DFT results

With DFT-r2SCAN, we obtain for a dilute La solute on Ni's site in Ni4B3 [C2/c] an enthalpy of solution at saturation of 5.66 eV and a solute misfit volume of 18.1 Å³ per solute atom. Calculations on an isolated Mn impurity in tetragonal SrNi4Sn2 [I4/mcm, No. 140] with DFT-r2SCAN (remark: it replaces Ni) yield an enthalpy of solution at saturation of 0.82 eV, a solute misfit volume of 6.8 Å³ per solute atom and a solute magnetic moment of 3.6 Bohr magnetons. Calculations on a dilute P solute in LaIrSi [P213] with DFT-r2SCAN (remark: it replaces Si) yield an enthalpy of solution at saturation of 0.46 eV and a solute misfit volume of -4.7 Å³ per solute atom. Calculations on an isolated Co impurity in D023 MnPd3 with DFT-r2SCAN (remark: it replaces Pd) yield an enthalpy of solution at saturation of 0.17 eV, a solute misfit volume of -3.0 Å³ per solute atom and a solute magnetic moment of 2.3 Bohr magnetons. Calculations on an isolated V impurity in tetragonal Hf3Te2 [I4/mmm, No. 139] with r2SCAN+rVV10 (remark: it replaces Hf) yield an enthalpy of solution at saturation of 0.41 eV, a solute misfit volume of -2.9 Å³ per solute atom and a solute magnetic moment of 1.8 Bohr magnetons. Calculations on a dilute Cu solute in Sb4Te3 [R-3m] with r2SCAN+rVV10 (remark: it replaces Sb) yield an enthalpy of solution at saturation of 0.14 eV and a solute misfit volume of -16.5 Å³ per solute atom. With DFT-r2SCAN, we obtain for a dilute Ga solute in ScMnSi2 [Pbam] (remark: it replaces Si) an enthalpy of solution at saturation of 0.17 eV and a solute misfit volume of 4.1 Å³ per solute atom. With DFT-r2SCAN, we obtain for an isolated P impurity in Fe3C-type Pt3Si (remark: it replaces Si) an enthalpy of solution at saturation of 0.28 eV and a solute misfit volume of 1.9 Å³ per solute atom.